Computed values

Compound; Space group; Theory; Result
Ti₅Ga₃; Cmmm, No. 65; PET-OMAD-S (machine-learned potential); "unit cell volume 248.3 Å³; number of formula units Z 2; volume per atom 15.52 Å³"
InGaSeTe; R3m, No. 160; PET-OMAD-S+D3(BJ) (machine-learned potential); "unit cell volume (hexagonal axes) 327.5 Å³; number of atoms in the cell 12"
Sc₂Ni₄AlSi₃; P4̄m2, No. 115; PET-OMat-S (machine-learned potential); "unit cell volume 141.4 Å³; number of atoms in the cell 10"
ZrTi₃Cu₂Au₆; I4mm, No. 107; DFT (PBEsol); "unit cell volume 386.7 Å³; number of formula units Z 2"
iron platinum; Fddd, No. 70; HSE06 hybrid DFT; unit cell volume (16 atoms) 227.5 Å³
NiWS₄; P2/c, No. 13; HSE06 hybrid DFT; "unit cell volume 193.8 Å³; number of atoms in the cell 12"
Ca₄Ni; Pm3̄m, No. 221; MS2; unit cell volume (5 atoms) 174.0 Å³
CuAg; Pmmn, No. 59; PET-OMat-S (machine-learned potential); "unit cell volume 59.87 Å³; number of atoms in the cell 4; volume per atom 14.97 Å³"
Br₃F; Cmc2₁, No. 36; rVV10; unit cell volume (16 atoms) 435.0 Å³
K₃Nb₆O₁₆; C2/m, No. 12; r2SCAN meta-GGA; "unit cell volume 748.0 Å³; number of formula units Z 2"
manganese(III) fluoride; C2/c, No. 15; r²SCAN+rVV10; "unit cell volume 193.4 Å³; number of formula units Z 4"
Pb₄SeTe₃; R3̄m, No. 166; r2SCAN meta-GGA; "unit cell volume (hexagonal axes) 802.7 Å³; number of formula units Z 3"
V₂ZnCu; P4mm, No. 99; r2SCAN meta-GGA; unit cell volume (Z = 1) 52.37 Å³
monoclinic lithium metaborate; -; revPBE+D3; "unit cell volume 144.0 Å³; number of formula units Z 4"
Mg₂MnRuN₄; Imma, No. 74; r2SCAN meta-GGA; "unit cell volume 303.4 Å³; number of atoms in the cell 32"
K₃SnTe₃; C2/m, No. 12; r2SCAN meta-GGA; "unit cell volume (Z = 4) 1150 Å³; volume per atom 41.06 Å³"
LiRh₂Al; Fm3̄m, No. 225; PET-OMat-S (machine-learned potential); unit cell volume (16 atoms) 207.4 Å³
Ta₃O; R3̄c, No. 167; r2SCAN meta-GGA; unit cell volume (hexagonal axes, 24 atoms) 353.3 Å³
Mg₂HgZnTe₃Se; Pm, No. 6; DFT (PBEsol); "unit cell volume 244.0 Å³; number of atoms in the cell 8"
Sc6ZnGa5; Cmmm; r2SCAN meta-GGA; unit cell volume (Z = 2) 445.2 Å³
Ta₂RhCo; P4/mmm, No. 123; DFT (PBEsol); unit cell volume (4 atoms) 58.07 Å³
ZnHfN₂; R3̄m, No. 166; SevenNet-l3i5 (machine-learned potential); "unit cell volume (hexagonal axes) 135.4 Å³; number of formula units Z 3; volume per atom 11.29 Å³"
SnSi4C5; R3m; GFN1-xTB (tight binding); "unit cell volume (hexagonal axes) 349.5 Å³; number of formula units Z 3"
V₄MoAl; P4/mmm, No. 123; HSE06 hybrid DFT; unit cell volume (6 atoms) 82.37 Å³